Computed values

Calculations on ZrCo2P2 (I4/mmm) with HSE06 yield a DOS near EF (about ±0.2 eV) of 0.220 states/eV per atom, a spin polarization ratio near the Fermi energy of -19.05 % and a maximum atom-resolved spin moment of 0.847 μB.
With sX-LDA, we obtain for hexagonal CaAuSb (P63mc) (uniaxial strain ∥ [1-100]: -2.4%) a DOS near EF (about ±0.2 eV) of 0.040 states/eV per atom.
With HSE06, we obtain for Ba2Li6In (P-3m1) (-1.5% uniaxial strain along [0001]) (remark: doubtful: the k-mesh, or the interpolation on it, may be too coarse) a DOS near EF (about ±0.2 eV) of 0.503 states/eV per atom, an E_strained − E_unstrained of 0.360 meV atom⁻¹ and a σ_uniaxial (tensile > 0) of -0.114 GPa.
With r2SCAN, we obtain for the (100) surface of tetragonal Rh3In (I4/mmm) (film 7.9 angstroms in thickness) a DOS near EF (about ±0.2 eV) of 1.165 states/eV per atom.
Calculations on hexagonal HfPdSb (P-62m) (biaxial ε∥ = +0.5%, (0001) plane) with BLYP yield a DOS near EF (about ±0.2 eV) of 0.768 states/eV per atom.
Calculations on orthorhombic SrYPtGa (Amm2) with HSE06 yield a DOS near EF (about ±0.2 eV) of 0.491 states/eV per atom, an avg. Fermi velocity vF of 4.270 10⁵ m/s, a G_Hill of 22.97 GPa, a modulus of elasticity (Hill average) of 59.95 GPa, a Poisson's ratio νH in the Hill approximation of 0.305 and a polycrystalline longitudinal elastic wave velocity vl of 3.434 km s⁻¹.
Calculations on tetragonal Pt3Cd (P4/mmm) with r2SCAN+rVV10 yield a DOS near EF (about ±0.2 eV) of 1.056 states/eV per atom and an avg. Fermi velocity vF of 3.750 10⁵ m/s.
With r2SCAN, we obtain for the (110) surface of tetragonal Sc2ZrPd3 (P4/mmm) (film 4.6 angstroms in thickness) a DOS near EF (about ±0.2 eV) of 0.879 states/eV per atom.
With PBEsol, we obtain for tetragonal ordered WGe0.5Si1.5 (P4mm) a DOS near EF (about ±0.2 eV) of 0.116 states/eV per atom, a G_Hill of 186.5 GPa, a modulus of elasticity (Hill average) of 436.6 GPa, a direction-averaged ωp of 2.780 eV, an in-plane Drude plasma frequency of 2.608 eV and a free-carrier plasma energy in the c direction of 3.095 eV.
Calculations on hexagonal ordered Zn0.25Mg0.75 (P-6m2) with HSE06 yield a DOS near EF (about ±0.2 eV) of 0.321 states/eV per atom and an avg. Fermi velocity vF of 9.564 10⁵ m/s.
Calculations on tetragonal ordered W0.5Mo0.5Pt (P4/mmm) with PBEsol yield a DOS near EF (about ±0.2 eV) of 0.800 states/eV per atom, an avg. Fermi velocity vF of 4.323 10⁵ m/s, a G_Hill of 161.9 GPa, a modulus of elasticity (Hill average) of 414.6 GPa, an elastic tensor component C11 of 629.6 GPa and an elastic tensor component C12 of 96.50 GPa.
With PBEsol, we obtain for tetragonal IrCoGa2 (P4/mmm) a DOS near EF (about ±0.2 eV) of 0.417 states/eV per atom, an avg. Fermi velocity vF of 3.653 10⁵ m/s, a spin polarization ratio near the Fermi energy of 5.94 % and a maximum atom-resolved spin moment of 0.270 μB.
Calculations on YCuIn5 (P4/mmm) with HSE06 yield a DOS near EF (about ±0.2 eV) of 0.328 states/eV per atom, a G_Hill of 21.86 GPa, a modulus of elasticity (Hill average) of 58.49 GPa, an elastic tensor component C11 of 99.18 GPa, an elastic tensor component C12 of 31.53 GPa and an elastic tensor component C13 of 48.89 GPa.
Calculations on orthorhombic Ir4AgCu (Amm2) with HISS+SOC yield a DOS near EF (about ±0.2 eV) of 0.563 states/eV per atom.
With HSE06, we obtain for orthorhombic LaYPtPd (Amm2) a DOS near EF (about ±0.2 eV) of 0.540 states/eV per atom and an avg. Fermi velocity vF of 5.279 10⁵ m/s.
Calculations on Cs2WBr6 (Fm-3m) with LDA (remark: doubtful: a missing or small moment may come from starting with too little spin, or none) yield a DOS near EF (about ±0.2 eV) of 1.302 states/eV per atom.
Calculations on B32 lithium aluminide (biaxial ε∥ = +0.75%, (110) plane) with BLYP yield a DOS near EF (about ±0.2 eV) of 0.178 states/eV per atom, an avg. Fermi velocity vF of 5.216 10⁵ m/s, an E_strained − E_unstrained of 0.551 meV atom⁻¹ and an avg. in-plane stress (+ = tension) of 0.727 GPa.
With optB88-vdW, we obtain for hexagonal HfReSe2Te2 (P-6m2) a DOS near EF (about ±0.2 eV) of 0.562 states/eV per atom.
With vdW-DF-cx, we obtain for orthorhombic Ta2W3N5 (Amm2) a DOS near EF (about ±0.2 eV) of 0.384 states/eV per atom.
Calculations on MoPt5 (Cmmm) with r2SCAN-L yield a DOS near EF (about ±0.2 eV) of 1.112 states/eV per atom.
Calculations on V4Cr (R-3m) (-1% uniaxial strain along [0001]) with BEEF-vdW yield a DOS near EF (about ±0.2 eV) of 1.495 states/eV per atom, an E_strained − E_unstrained of 0.599 meV atom⁻¹ and a σ_uniaxial (tensile > 0) of -1.123 GPa.
With HISS, we obtain for tetragonal LaPtSn2Si (I4mm) a DOS near EF (about ±0.2 eV) of 0.194 states/eV per atom.
With PBEsol, we obtain for C40 titanium disilicide (P6222) (uniaxial ε_[1-100] = +1.5%, ε⊥ = 0) a DOS near EF (about ±0.2 eV) of 0.405 states/eV per atom, an E_strained − E_unstrained of 3.213 meV atom⁻¹ and a σ_uniaxial (tensile > 0) of 4.794 GPa.
With r2SCAN, we obtain for In4LaY (F-43m) a DOS near EF (about ±0.2 eV) of 0.498 states/eV per atom.